Calculations on the (0001) surface of Ti3W4 (R-3m) (6.3 Å film) with hybrid DFT (HSE06) yield a work function Φ of 4.4 eV.
With HISS, we obtain for Mo<sub>2</sub>TiVO<sub>8</sub> (Cmmm, no. 65) (remark: not the ground state) a net spin moment of 0.2 Bohr magnetons per atom.
Calculations on Be<sub>3</sub>Zn<sub>2</sub>S<sub>3</sub>Se<sub>2</sub> (R3m, no. 160) with DFT (r2SCAN) yield a directionally averaged hole effective mass (harmonic mean) of 0.424 m0.
Calculations on the ordered Hg<sub>0.5</sub>Cd<sub>0.5</sub>Te(11-20) surface (P3m1, no. 156) (HgCdTe<sub>2</sub>-terminated, with HgCdTe<sub>2</sub> beneath) with r²SCAN+rVV10 yield an E<sub>surf</sub> of 0.3 J/m².
Calculations on Hf<sub>2</sub>W<sub>3</sub> (R-3m, no. 166) (keeping the Ti<sub>2</sub>W<sub>3</sub> lattice) with OFR2 yield a DOS within ~0.2 eV of E<sub>F</sub> of 0.805 states/eV per atom.
Calculations on TiAg<sub>15</sub> (P4/mmm, no. 123) with DFT (r2SCAN) yield a cell volume per atom of 17 A^3/atom.
With r²SCAN+rVV10, we obtain for the Ba<sub>4</sub>LaO<sub>5</sub>(001) surface (I4, no. 79) an E<sub>surf</sub> of 0.6 J/m².
With r²SCAN+U, we obtain for Ba<sub>2</sub>GaMoO<sub>6</sub> (I4/mmm, no. 139) a maximum spin moment within an atomic sphere of 0.52 μB.
With r²SCAN+rVV10, we obtain for Sr<sub>2</sub>ZrTe<sub>4</sub> (Pbam, no. 55) a Pugh's ratio B/G of 2.04, a P-wave velocity V<sub>P</sub> of 3.45 km s⁻¹, a transverse elastic wave velocity v<sub>t</sub> of 1.88 km s⁻¹, a Debye-averaged speed of sound of 2.09 km s⁻¹, a θ<sub>D</sub> of 191 K and a κ<sub>min</sub> of 0.38 W/mK.
With DFT-PBEsol, we obtain for tricopper silicide (Pmm2, no. 25) a DOS within ~0.2 eV of E<sub>F</sub> of 0.261 states/eV per atom and a Fermi velocity averaged over the Fermi surface of 8.941 10⁵ m/s.
Calculations on F on O's site in Sc2In4O9 (P-3c1) (site 12g at 0.04 0.36 0.92) with r²SCAN with HSE06 band edges yield a (+1/0) charge transition level above the VBM of 3.99 eV and a donor ionization energy (+1/0) of 0.02 eV.
With a dielectric-dependent hybrid+SOC, we obtain for the barium titanate/potassium tantalate heterojunction on BaTiO<sub>3</sub>(001) a valence band offset (BaTiO<sub>3</sub> relative to KTaO<sub>3</sub>) of 0.413 eV, a calculated band gap of BaTiO<sub>3</sub> of 3.19 eV and a calculated band gap of KTaO<sub>3</sub> of 3.77 eV.
Calculations on SrCoF<sub>6</sub> (R-3, no. 148) with r²SCAN+U yield a ΔE<sub>hull</sub> of 38 meV atom⁻¹ and a crystallographic density D<sub>x</sub> of 3.95 g/cm³.
With DFT (r2SCAN), we obtain for PtZnIn<sub>4</sub> (P4/mmm, no. 123) a calculated energy band gap of 0.0 eV.
With r²SCAN+U shifted to the HSE06 gap, we obtain for Sr2NiRhO5 (Cc) a n (λ = 589 nm, E at 14° to a) of 1.39, a refractive index along the b axis at 589 nm of 1.40 and a refractive index at 589 nm at 14° to the c axis of 2.09.
Calculations on AgBiOS (P4/nmm, no. 129) with r²SCAN+SOC (remark: The undoped crystal's own electrons and holes change the coefficient by 10 μV/K or more up to 10¹⁸ per cm³ at 600 K and up to 10¹⁹ at 900 K, and the second set's often at heavier doping and lower temperature too. Those values, of which some even have their sign reversed, hang on the gap, and on giving electrons and holes the same relaxation time. r2SCAN usually makes a gap too narrow. HSE06 gives these bands a gap of 1.12 eV) yield an intrinsic Seebeck coefficient at 600 K with DOS scattering of -557 uV/K and an intrinsic Seebeck coefficient at 900 K with DOS scattering of -369 uV/K.